At the DFT (r2SCAN) level, Li₂BaSiS₄ (I4̄2m, #121) (temperature: 600 K) shows a cutoff frequency for 50% of the phonon heat transport in 100 nm grains of 58 cm^-1 and a cutoff frequency for 90% of the phonon heat transport in 100 nm grains of 186 cm^-1.

According to r2SCAN+U, Ba₃Hf₂VO₉ (barium hafnium vanadium oxide) (C2/m, #12) (temperature: 600 K) has a cutoff frequency for 50% of the phonon heat transport in 100 nm grains of 87 cm^-1 and a cutoff frequency for 90% of the phonon heat transport in 100 nm grains of 293 cm^-1.

According to r2SCAN+rVV10, Ag₃NbSe₂S₂ (Cmm2, #35) (temperature: 300 K) has a cutoff frequency for 50% of the phonon heat transport in 100 nm grains of 25 cm^-1 and a cutoff frequency for 90% of the phonon heat transport in 100 nm grains of 52 cm^-1.

At the DFT (r2SCAN) level, Ba3Ge2B6O16 (P-1) (at 300 K) shows a cutoff frequency for 50% of the phonon heat transport in 100 nm grains of 68 cm^-1 and a cutoff frequency for 90% of the phonon heat transport in 100 nm grains of 265 cm^-1.

At the DFT (r2SCAN) level, Ba4CaCu3O9 (Pm-3n) (at 300 K) shows a cutoff frequency for 50% of the phonon heat transport in 100 nm grains of 67 cm^-1 and a cutoff frequency for 90% of the phonon heat transport in 100 nm grains of 282 cm^-1.

At the DFT (r2SCAN) level, Sr₂CrN₃ (strontium chromium nitride) (P1̄, #2) (temperature: 600 K) shows a cutoff frequency for 50% of the phonon heat transport in 100 nm grains of 69 cm^-1 and a cutoff frequency for 90% of the phonon heat transport in 100 nm grains of 341 cm^-1.

According to DFT (r2SCAN), Ca6GeO8 (Fm-3m) (at 600 K) has a cutoff frequency for 50% of the phonon heat transport in 100 nm grains of 99 cm^-1 and a cutoff frequency for 90% of the phonon heat transport in 100 nm grains of 272 cm^-1.

At the DFT (r2SCAN) level, ordered Na₁.₅Li₀.₅PbO₃ (C2/m, #12) (temperature: 300 K) shows a cutoff frequency for 50% of the phonon heat transport in 100 nm grains of 59 cm^-1 and a cutoff frequency for 90% of the phonon heat transport in 100 nm grains of 187 cm^-1.

At the r2SCAN+rVV10 level, FeIn2TeSe3 (P1) (at 300 K) shows a cutoff frequency for 50% of the phonon heat transport in 100 nm grains of 35 cm^-1 and a cutoff frequency for 90% of the phonon heat transport in 100 nm grains of 65 cm^-1.

At the r2SCAN+rVV10 level, BaAl₂Te₄ (barium aluminum telluride) (P4/nbm, #125) (temperature: 600 K) shows a cutoff frequency for 50% of the phonon heat transport in 100 nm grains of 38 cm^-1 and a cutoff frequency for 90% of the phonon heat transport in 100 nm grains of 302 cm^-1.

At the r2SCAN+rVV10 level, Ba6TeSe3S2 (C2/m) (at 300 K) shows a cutoff frequency for 50% of the phonon heat transport in 100 nm grains of 48 cm^-1 and a cutoff frequency for 90% of the phonon heat transport in 100 nm grains of 90 cm^-1.

According to r2SCAN+U, SrZnMn(PO4)2 (P-1) (at 300 K) has a cutoff frequency for 50% of the phonon heat transport in 100 nm grains of 58 cm^-1 and a cutoff frequency for 90% of the phonon heat transport in 100 nm grains of 155 cm^-1.

At the DFT (r2SCAN) level, NaScGe₂O₆ pyroxene (temperature: 600 K) shows a cutoff frequency for 50% of the phonon heat transport in 100 nm grains of 73 cm^-1 and a cutoff frequency for 90% of the phonon heat transport in 100 nm grains of 400 cm^-1.

At the DFT (r2SCAN) level, MgZrPd2Bi2 (I-42d) (at 600 K) shows a cutoff frequency for 50% of the phonon heat transport in 100 nm grains of 42 cm^-1 and a cutoff frequency for 90% of the phonon heat transport in 100 nm grains of 79 cm^-1.

At the r2SCAN+U level, BiCrWO6 (P42nm) (at 300 K) shows a cutoff frequency for 50% of the phonon heat transport in 100 nm grains of 70 cm^-1 and a cutoff frequency for 90% of the phonon heat transport in 100 nm grains of 385 cm^-1.

According to DFT (r2SCAN), InHf2(PO4)3 (R-3c) (at 300 K) has a cutoff frequency for 50% of the phonon heat transport in 100 nm grains of 100 cm^-1 and a cutoff frequency for 90% of the phonon heat transport in 100 nm grains of 330 cm^-1.

At the DFT (r2SCAN) level, spinel CuAl₅S₈ (temperature: 300 K) shows a cutoff frequency for 50% of the phonon heat transport in 100 nm grains of 81 cm^-1 and a cutoff frequency for 90% of the phonon heat transport in 100 nm grains of 227 cm^-1.

According to r2SCAN+U, CrBO3 (R-3c) (at 600 K) has a cutoff frequency for 50% of the phonon heat transport in 100 nm grains of 175 cm^-1 and a cutoff frequency for 90% of the phonon heat transport in 100 nm grains of 330 cm^-1.

According to DFT (r2SCAN), Ba2RhNbO6 (P63/mmc) (at 600 K) has a cutoff frequency for 50% of the phonon heat transport in 100 nm grains of 66 cm^-1 and a cutoff frequency for 90% of the phonon heat transport in 100 nm grains of 290 cm^-1.

At the DFT (r2SCAN) level, CuRhGeS₄ (Imma, #74) (temperature: 600 K) shows a cutoff frequency for 50% of the phonon heat transport in 100 nm grains of 70 cm^-1 and a cutoff frequency for 90% of the phonon heat transport in 100 nm grains of 156 cm^-1.

At the DFT (r2SCAN) level, SrSi(BO₃)₂ (R3̄, #148) (temperature: 300 K) shows a cutoff frequency for 50% of the phonon heat transport in 100 nm grains of 148 cm^-1 and a cutoff frequency for 90% of the phonon heat transport in 100 nm grains of 421 cm^-1.

At the DFT (r2SCAN) level, BaMnSi₂S₆ (C2/c, #15) (temperature: 300 K) shows a cutoff frequency for 50% of the phonon heat transport in 100 nm grains of 54 cm^-1 and a cutoff frequency for 90% of the phonon heat transport in 100 nm grains of 411 cm^-1.

At the DFT (r2SCAN) level, CuRhO2 (P63/mmc) (at 600 K) shows a cutoff frequency for 50% of the phonon heat transport in 100 nm grains of 156 cm^-1 and a cutoff frequency for 90% of the phonon heat transport in 100 nm grains of 259 cm^-1.

According to r2SCAN+rVV10, HoSI (Pmmn) (at 300 K) has a cutoff frequency for 50% of the phonon heat transport in 100 nm grains of 62 cm^-1 and a cutoff frequency for 90% of the phonon heat transport in 100 nm grains of 237 cm^-1.